Task: estimate the r²SCAN+rVV10 result for Ba₂Rh₃ in P3̄m1, trigonal.
Answer: nearest neighbours (Rh–Rh) 2.60 Å and nearest neighbours (Ba–Rh) 2.85 Å

Q: What does r2SCAN give for VCoIrGa in F4̄3m, cubic?
A: The nearest neighbours (Co–Ga) is 2.57 Å, the nearest neighbours (V–Co) is 2.57 Å and the nearest neighbours (V–Ir) is 2.57 Å.

Task: estimate the r²SCAN+rVV10 result for C₁₀H₁₀K₂O₈S₂ in P2₁/c, monoclinic.
Answer: nearest neighbours (H–O) 0.97 Å, nearest neighbours (H–C) 1.08 Å, nearest neighbours (C–C) 1.37 Å, nearest neighbours (O–S) 1.46 Å and nearest neighbours (K–O) 2.63 Å

Task: estimate the r²SCAN+rVV10 result for C₁₄H₈O₂ in P2₁/c, monoclinic.
Answer: nearest neighbours (C–H) 1.08 Å, nearest neighbours (C–C) 1.34 Å and nearest neighbours (C–O) 1.37 Å

Q: What does r2SCAN give for AlSnSbO₆ in P3̄1c, trigonal?
A: The nearest neighbours (Al–O) is 1.90 Å, the nearest neighbours (Sb–O) is 1.98 Å and the nearest neighbours (Sn–O) is 2.09 Å.

Task: estimate the r²SCAN+rVV10 result for CsSb₂Cl₇ in P1̄, triclinic.
Answer: nearest neighbours (Sb–Cl) 2.42 Å and nearest neighbours (Cs–Cl) 3.44 Å

Q: What does r2SCAN give for Y₂Ni₂Ga₃ in C2/m, monoclinic?
A: The nearest neighbours (Ni–Ga) is 2.44 Å and the nearest neighbours (Y–Ni) is 2.84 Å.

Q: What does r2SCAN give for TlAg₃S₂ in Pbcn, orthorhombic?
A: The nearest neighbours (Ag–S) is 2.42 Å and the nearest neighbours (Tl–S) is 3.10 Å.

Q: What does r2SCAN give for ZrMnB₄ in Pbam, orthorhombic?
A: The nearest neighbours (B–B) is 1.71 Å, the nearest neighbours (Mn–B) is 2.19 Å and the nearest neighbours (Zr–B) is 2.50 Å.

Task: estimate the r2SCAN result for TbOsGa₃ in Pm3̄m, cubic.
Answer: nearest neighbours (Os–Ga) 2.65 Å and nearest neighbours (Tb–Ga) 2.95 Å

Task: estimate the r²SCAN+rVV10 result for TlCaBiI₆ in P312, trigonal.
Answer: nearest neighbours (Bi–I) 3.09 Å, nearest neighbours (Ca–I) 3.12 Å and nearest neighbours (Tl–I) 3.43 Å

Task: estimate the r²SCAN+rVV10 result for La₃GaSe₂ in Immm, orthorhombic.
Answer: nearest neighbours (La–Ga) 3.07 Å and nearest neighbours (La–Se) 3.07 Å

Q: What does r²SCAN+rVV10 give for Tl₂TcBr₅Cl in I4mm, tetragonal?
A: The nearest neighbours (Tc–Cl) is 2.35 Å, the nearest neighbours (Tc–Br) is 2.49 Å and the nearest neighbours (Tl–Br) is 3.57 Å.

Task: estimate the r2SCAN result for Ca6Ga2Sn in Immm.
Answer: nearest neighbours (Ga–Ga) 2.53 Å, nearest neighbours (Ca–Ga) 3.05 Å and nearest neighbours (Ca–Sn) 3.31 Å

Q: What does r²SCAN+rVV10 give for Cs₃Pm₂AcTe₆ in C2/m, monoclinic?
A: The nearest neighbours (Pm–Te) is 3.19 Å, the nearest neighbours (Ac–Te) is 3.31 Å and the nearest neighbours (Cs–Te) is 3.74 Å.

Q: What does r2SCAN give for TiTaGaC in P6̄m2, hexagonal?
A: The nearest neighbours (Ti–C) is 2.10 Å, the nearest neighbours (Ta–C) is 2.18 Å, the nearest neighbours (Ti–Ga) is 2.80 Å and the nearest neighbours (Ta–Ga) is 2.81 Å.

Task: estimate the r²SCAN+rVV10 result for Sr2LaSe3 in P-3m1.
Answer: nearest neighbours (La–Se) 3.07 Å and nearest neighbours (Sr–Se) 3.09 Å

Q: What does r2SCAN give for Ti6GaGe in P-6m2?
A: The nearest neighbours (Ti–Ti) is 2.76 Å, the nearest neighbours (Ti–Ga) is 2.80 Å and the nearest neighbours (Ti–Ge) is 2.80 Å.

Task: estimate the r²SCAN+rVV10 result for KTl₂CuCl₅ in Ibam, orthorhombic.
Answer: nearest neighbours (Cu–Cl) 2.24 Å, nearest neighbours (Tl–Cl) 3.03 Å and nearest neighbours (K–Cl) 3.27 Å

Q: What does r2SCAN give for Sr₂MgCu₄Ge₃ in P4̄m2, tetragonal?
A: The nearest neighbours (Cu–Ge) is 2.45 Å, the nearest neighbours (Mg–Cu) is 2.57 Å and the nearest neighbours (Sr–Ge) is 3.24 Å.

Task: estimate the r²SCAN+rVV10 result for LaCeBr₆ in Amm2, orthorhombic.
Answer: nearest neighbours (Ce–Br) 2.94 Å and nearest neighbours (La–Br) 2.97 Å

Q: What does r2SCAN give for Cu2MnSiS4 in I-42m?
A: The nearest neighbours (Si–S) is 2.15 Å, the nearest neighbours (Cu–S) is 2.29 Å and the nearest neighbours (Mn–S) is 2.43 Å.

Task: estimate the r2SCAN result for CaCu2V2O8 in P21/c.
Answer: nearest neighbours (V–O) 1.67 Å, nearest neighbours (Cu–O) 1.90 Å and nearest neighbours (Ca–O) 2.30 Å

Task: estimate the r²SCAN+U result for KPu₂Cl₆ in P3̄1m, trigonal.
Answer: nearest neighbours (Pu–Cl) 2.81 Å and nearest neighbours (K–Cl) 3.17 Å